Computed values

formula	symmetry	functional	result
Nb4AgAu5	P4/mmm	r2SCAN	mean net atomic charge of Nb from Bader analysis 1.04 e; mean net atomic charge of Ag from Bader analysis 0.12 e; mean net atomic charge of Au from Bader analysis -0.86 e
PaNbVO₆	P-31c	r²SCAN+U	mean net atomic charge of Pa from Bader analysis 2.89 e; mean net atomic charge of Nb from Bader analysis 2.90 e; mean net atomic charge of V from Bader analysis 1.65 e; mean net atomic charge of O from Bader analysis -1.24 e
Y2MnB10	Pbam	r2SCAN	mean net atomic charge of Y from Bader analysis 1.93 e; mean net atomic charge of Mn from Bader analysis 0.55 e; mean net atomic charge of B from Bader analysis -0.44 e
Dy3InC	Pm-3m	r2SCAN	mean net atomic charge of Dy from Bader analysis 1.47 e; mean net atomic charge of In from Bader analysis -2.18 e; mean net atomic charge of C from Bader analysis -2.23 e
C₂₈H₁₈Cl₆	P-1	r²SCAN+rVV10	mean net atomic charge of C from Bader analysis 0.01 e; mean net atomic charge of H from Bader analysis 0.07 e; mean net atomic charge of Cl from Bader analysis -0.25 e
Rb₄InI₅	I4	r²SCAN+rVV10	mean net atomic charge of Rb from Bader analysis 0.82 e; mean net atomic charge of In from Bader analysis 0.63 e; mean net atomic charge of I from Bader analysis -0.78 e
Sc₄RhGe₈	Pmm2	r2SCAN	mean net atomic charge of Sc from Bader analysis 1.54 e; mean net atomic charge of Rh from Bader analysis -1.07 e; mean net atomic charge of Ge from Bader analysis -0.63 e
CeUSbN₂	I4mm	r2SCAN	mean net atomic charge of Ce from Bader analysis 1.87 e; mean net atomic charge of U from Bader analysis 2.16 e; mean net atomic charge of Sb from Bader analysis -1.10 e; mean net atomic charge of N from Bader analysis -1.46 e